[r²SCAN+rVV10] orthorhombic Ba1 S4 Sm2 (space group Pnma), at 600 K: phonon frequency below which 50% of the heat is carried for a grain size of 100 nm = 50 1/cm, phonon frequency below which 90% of the heat is carried for a grain size of 100 nm = 106 1/cm
[r²SCAN+U] triclinic Cr1 O7 P2 (space group P-1): density of states effective mass for electrons = 8.7 m0, electron effective density of states (Nc) at 300 K = 6.4e+20 cm⁻³, energy offset of the next same-spin conduction band = 0.14 eV, hole mass = 8.0 m0, valence band DOS mass = 12 m0, effective valence band density of states (300 K) = 1.1e+21 cm⁻³
[r2SCAN meta-GGA] Ga2GeTe (space group I-42d): B0 = 53 GPa
[HSE06 hybrid DFT] Au2Cu2SnSb (space group I4mm), +1% biaxial strain in the (001) plane: volume = 18.7 A^3/atom
[r2SCAN meta-GGA] trigonal Co1 H6 K2 Li1 (space group P-3m1): energy above hull (E_hull) = 0.0 meV/atom, cohesive energy = 2.58 eV per atom, density = 1.97 g/cc
[r²SCAN+rVV10] Pd(111)/ZnO(11−20): equilibrium interfacial distance d0 = 2.05 Å
[r2SCAN meta-GGA] tetragonal Al1 La1 Sn1 (space group P4/nmm): density = 5.870 g/cc, average nearest-neighbor distance = 3.024 Å, lattice constant a = 4.691 Å, lattice constant c = 7.316 Å, mean distance between the aluminum site and the 12 closest atoms = 3.169 Å
[DFT-LDA] tetragonal Au1 Rh1 (space group I4_1/amd): DOS within ~0.2 eV of EF = 1.847 states/eV per atom, mean magnitude of the group velocity on the Fermi surface = 2.089 10⁵ m/s, electron spin polarization in an energy window around EF = 1.36 %, largest single-site spin moment (m_max) = 0.236 μ_B
[r2SCAN meta-GGA] monoclinic Ce3 In3 Ru2 (space group C2/m): mean Bader atomic volume of cerium = 23.0 Å^3, mean Bader atomic volume of ruthenium = 22.0 Å^3, mean Bader atomic volume of indium = 28.1 Å^3
[r2SCAN meta-GGA] rhombohedral As2 Ca1 Cu4 (space group R-3m): E_f = -0.41 eV per atom
[r2SCAN meta-GGA] orthorhombic Ca3 Cu1 Ga2 (space group Pnma): volume = 25.3 A^3/atom
[r²SCAN+rVV10] tetragonal Br4 Gd4 Re1 (space group P4/ncc): net magnetization = 3.22 μB per atom